Computed values

| Formula | Symmetry | Functional | Result |
|---|---|---|---|
| MoSb4Zr | Cm, no. 8 | DFT (r2SCAN) | ⟨q_Bader⟩(Zr) 1.42 e; ⟨q_Bader⟩(Mo) 0.37 e; ⟨q_Bader⟩(Sb) -0.45 e |
| Br8H2KU | P-1, no. 2 | r2SCAN+rVV10 | ⟨q_Bader⟩(K) 0.87 e; ⟨q_Bader⟩(U) 2.27 e; ⟨q_Bader⟩(H) 0.20 e; ⟨q_Bader⟩(Br) -0.44 e |
| IrMgPdSc | P4mm, no. 99 | DFT (r2SCAN) | ⟨q_Bader⟩(Sc) 1.61 e; ⟨q_Bader⟩(Mg) 1.60 e; ⟨q_Bader⟩(Ir) -1.84 e; ⟨q_Bader⟩(Pd) -1.37 e |
| Cs2LiGaAs2 | Ibam | r2SCAN+rVV10 | ⟨q_Bader⟩(Cs) 0.68 e; ⟨q_Bader⟩(Li) 0.87 e; ⟨q_Bader⟩(Ga) 0.62 e; ⟨q_Bader⟩(As) -1.43 e |
| AlO2Tl | Fd-3m, no. 227 | DFT (r2SCAN) | ⟨q_Bader⟩(Tl) 0.74 e; ⟨q_Bader⟩(Al) 2.57 e; ⟨q_Bader⟩(O) -1.65 e |
| MnO8W2Y | P-1, no. 2 | r2SCAN+U | ⟨q_Bader⟩(Y) 2.30 e; ⟨q_Bader⟩(Mn) 1.60 e; ⟨q_Bader⟩(W) 3.00 e; ⟨q_Bader⟩(O) -1.24 e |
| InY6Zn5 | Immm, no. 71 | DFT (r2SCAN) | ⟨q_Bader⟩(Y) 1.48 e; ⟨q_Bader⟩(Zn) -1.45 e; ⟨q_Bader⟩(In) -1.65 e |
| C13H13IO4S | P-1, no. 2 | r2SCAN+rVV10 | ⟨q_Bader⟩(C) 0.18 e; ⟨q_Bader⟩(H) 0.08 e; ⟨q_Bader⟩(O) -1.22 e; ⟨q_Bader⟩(S) 1.37 e; ⟨q_Bader⟩(I) 0.10 e |
| AcOSbSe2 | P4/nmm, no. 129 | r2SCAN+rVV10 | ⟨q_Bader⟩(Ac) 2.17 e; ⟨q_Bader⟩(Sb) 1.00 e; ⟨q_Bader⟩(O) -1.43 e; ⟨q_Bader⟩(Se) -0.87 e |
| Al2Ga5Mg4 | P2/m, no. 10 | DFT (r2SCAN) | ⟨q_Bader⟩(Mg) 1.54 e; ⟨q_Bader⟩(Ga) -1.01 e; ⟨q_Bader⟩(Al) -0.55 e |
| AgS4SbSc | Imma, no. 74 | DFT (r2SCAN) | ⟨q_Bader⟩(Ag) 0.49 e; ⟨q_Bader⟩(Sc) 1.87 e; ⟨q_Bader⟩(Sb) 1.48 e; ⟨q_Bader⟩(S) -0.96 e |
| delta1-lithium zinc phosphate | - | DFT (r2SCAN) | ⟨q_Bader⟩(Li) 0.91 e; ⟨q_Bader⟩(Zn) 1.39 e; ⟨q_Bader⟩(P) 3.88 e; ⟨q_Bader⟩(O) -1.54 e |